Calculated properties

At the r2SCAN level, tetragonal NaVAs in P4/nmm shows a heat of formation of -0.6 eV atom⁻¹.